Computed values

r2SCAN run on Sc2Cu2Zn (space group Immm) finished: volume = 16.7 A^3/atom